Crystal; Symmetry; Method; Remark; Result
LiTe2Ti; #164; r²SCAN; -; "unit-cell volume 95.64 Å³; number of atoms in the cell 4"
Dy3GaS6; Cmc21; r²SCAN; -; "unit-cell volume 910.0 Å³; number of atoms in the cell 40"
B2 MoTa; -; r²SCAN; -; "unit-cell volume 33.24 Å³; number of atoms in the cell 2; volume per atom 16.62 Å³"
antifluorite Na2Se; Fm-3m; LDA; -; "unit-cell volume 296.5 Å³; number of formula units Z 4; volume per atom 24.71 Å³"
As4Cd2SiSn; #82; HSE06; -; "unit-cell volume 417.9 Å³; number of formula units Z 2; volume per atom 26.12 Å³"
CHf4PSi2; #164; optB88-vdW; -; "unit-cell volume 136.7 Å³; number of atoms in the cell 8"
Ba2CaO8P2; #12; r²SCAN; -; "unit-cell volume 445.4 Å³; number of atoms in the cell 26"
Fr2HgO2; #139; r²SCAN; -; "unit-cell volume (Z = 2) 302.0 Å³; volume per atom 30.20 Å³"
BeTe; #216; r²SCAN; -; "unit-cell volume 182.0 Å³; number of formula units Z 4"
NaLaO2; R-3m; PET-OMat-S (machine-learned potential); -; "unit-cell volume (hexagonal axes, Z = 3) 197.9 Å³; volume per atom 16.49 Å³"
primitive-mixed CuAu Cu2S4SnZn; -; PBEsol; -; unit-cell volume (8 atoms) 155.5 Å³
FOV; #33; r²SCAN; -; "unit-cell volume (12 atoms) 128.5 Å³; volume per atom 10.71 Å³"
Ga2MgS4; #111; r²SCAN; -; unit-cell volume (Z = 1) 154.0 Å³
HgBr2; Pbca; r²SCAN+D4; -; unit-cell volume (Z = 4) 393.8 Å³
cubic spinel Ge3N4; -; LDA; -; "unit-cell volume 558.6 Å³; number of formula units Z 8"
CoNi2Si4W2; #44; HSE06; -; unit-cell volume (18 atoms) 248.9 Å³
AlB2-type NbB2; P6/mmm; MS-PBEl; -; "unit-cell volume 27.67 Å³; number of atoms in the cell 3"
AlMnNb; #194; r²SCAN; doubtful; "unit-cell volume (Z = 2) 94.10 Å³; volume per atom 15.68 Å³"
rock-salt ScS; Fm-3m; PBEsol; -; "unit-cell volume 136.3 Å³; number of formula units Z 4; volume per atom 17.04 Å³"
Al2Ba2Ga2S3Se5; #1; PBEsol; -; "unit-cell volume 376.1 Å³; number of atoms in the cell 14"
ScMoO2; R-3m; r²SCAN+rVV10; -; "unit-cell volume (hexagonal axes) 150.4 Å³; number of formula units Z 3; volume per atom 12.54 Å³"
InPd3Y2; #123; OFR2; -; unit-cell volume (Z = 1) 118.3 Å³
NiFe3; R-3m; MACE-MPA-0 (machine-learned potential); -; "unit-cell volume (hexagonal axes) 140.5 Å³; number of atoms in the cell 12"
GeH12SiSr2; #166; PET-OMAD-S (machine-learned potential); -; "unit-cell volume (hexagonal axes) 468.4 Å³; number of atoms in the cell 48"